Computed values

At the HSE06 level, IrCuO4 in Cmmm shows a unit cell volume of 123.3 Å³, a number of atoms in the cell of 12 and a volume per atom of 10.28 Å³.

At the PBEsol level, In₂Ga₃AlSb₆ in P3m1, trigonal shows a cell volume V of 368.8 Å³, a number of atoms in the cell of 12 and a volume per atom of 30.73 Å³.